Simulation summary

Compound  Symmetry  Case  Method  Remark  Result
SnSi3  Pmmn, #59  under biaxial strain of -2.25% in the (010) plane, other dimensions fixed  hybrid DFT (HSE06)  -  minimum optical phonon frequency ω_min at the Γ point (imaginary modes negative) 73.81 cm^-1
Sc2Ni3Pt  R-3m, #166  -  DFT (r2SCAN)  -  minimum optical phonon frequency ω_min at the Γ point (imaginary modes negative) 80.11 cm^-1
Ba2CuAuO4  P4/mmm, #123  under biaxial strain of -1% in the (100) plane  SevenNet-0 (machine-learned potential)  -  minimum optical phonon frequency ω_min at the Γ point (imaginary modes negative) 57.54 cm^-1
IrRhCdIn  F-43m  -  DFT-PBEsol  -  minimum optical phonon frequency ω_min at the Γ point (imaginary modes negative) 132.8 cm^-1
MgSiAsP  I212121  -  DFT (r2SCAN)  -  minimum optical phonon frequency ω_min at the Γ point (imaginary modes negative) 103.7 cm^-1; ⟨ε_∞⟩ 8.195; n_avg (long-wavelength limit, mean over directions) 2.863
PtTe  R-3m  -1.6% biaxial strain in the (0001) plane  optB88-vdW  -  minimum optical phonon frequency ω_min at the Γ point (imaginary modes negative) 86.02 cm^-1
ZnTeO4  P2/c, #13  under biaxial strain of +3.6% in the (010) plane, other dimensions fixed  DFT (r2SCAN)  -  minimum optical phonon frequency ω_min at the Γ point (imaginary modes negative) 90.73 cm^-1
kesterite-type CZTSe  -  sheared by +3% between the [110] and [001] axes  PET-OMAD-S+D3(BJ) (machine-learned potential)  -  minimum optical phonon frequency ω_min at the Γ point (imaginary modes negative) 53.49 cm^-1
Mg4LaY  F-43m, #216  under biaxial strain of -1.5% in the (110) plane  hybrid DFT (HSE06)  -  minimum optical phonon frequency ω_min at the Γ point (imaginary modes negative) 67.30 cm^-1
LuCuCd  P63/mmc, #194  -  optB88-vdW  doubtful: the pseudopotential, basis or grid may have caused an error  minimum optical phonon frequency ω_min at the Γ point (imaginary modes negative) -90.60 cm^-1
Hf2PtS5Se  P3m1  +1% uniaxial strain along [1-100]  PET-MAD-S 1.6+D3(BJ) (machine-learned potential)  -  minimum optical phonon frequency ω_min at the Γ point (imaginary modes negative) 21.40 cm^-1
CsScS2  P63/mmc, #194  under 6 GPa  DFT-PBEsol  -  minimum optical phonon frequency ω_min at the Γ point (imaginary modes negative) 60.14 cm^-1; ⟨ε_∞⟩ 6.625; n_avg (long-wavelength limit, mean over directions) 2.574; birefringence Δn (n_e − n_o) -0.201
PtAuAg2  R3m, #160  -  DFT-PBEsol  -  minimum optical phonon frequency ω_min at the Γ point (imaginary modes negative) 44.26 cm^-1
Cd3PI3  Pm  -  DFT (r2SCAN)  -  minimum optical phonon frequency ω_min at the Γ point (imaginary modes negative) 23.85 cm^-1; ⟨ε_∞⟩ 5.078; n_avg (long-wavelength limit, mean over directions) 2.253
Sc3RhNi2  P4/mmm  -  DFT-PBEsol  -  minimum optical phonon frequency ω_min at the Γ point (imaginary modes negative) 94.83 cm^-1
MnCuZn6  P4/mmm, #123  -  HISS  -  minimum optical phonon frequency ω_min at the Γ point (imaginary modes negative) 72.15 cm^-1